Computed values

Task: estimate the r2SCAN + spin-orbit coupling result for conduction electrons in cubic hafnia (No. 225).
Answer: max. power factor/τ (Seebeck magnitude ≥ 100 μV/K, T = 300 K) 14 ×10¹⁰ W/(m K² s)

Q: What does HSE06 give for the (10-10) surface of Cs3B6H12Se4Br (P63mc) (ending in 2 H over Se, B, half a plane of H, B2H2 and Se, from the bulk band edges)?
A: The surface ionization potential is 7.16 eV.

Task: estimate the r2SCAN+rVV10 result for Y<sub>4</sub>Te<sub>3</sub> (No. 220).
Answer: Re(ε) at 633 nm -4.2 and imaginary part of the dielectric function at 633 nm 12

Task: estimate the r²SCAN result for ScZr2Cu2 (P4/mbm).
Answer: average volume per atom 18.7 Å³/atom

Task: estimate the r2SCAN+rVV10 result for amorphous Ga28Sb27Te39Se6 (remark: a learned potential made the glass).
Answer: density 5.60 g/cm^3

Task: estimate the r²SCAN result for TaNi<sub>6</sub>Al (No. 123).
Answer: ρλ along the worst axis 52.3 ×10⁻¹⁶ Ω m²

Task: estimate the PET-OMat-S (machine-learned potential) result for Sr<sub>2</sub>MgH<sub>6</sub> (No. 164).
Answer: average volume per atom 12.2 Å³/atom

Task: estimate the r²SCAN result for Rb<sub>2</sub>AsO<sub>3</sub>F (No. 62).
Answer: effective mass of electrons along the crystallographic a axis 0.50 m₀, effective mass of electrons along the crystallographic b axis 0.53 m₀ and electron effective mass along c 0.53 m₀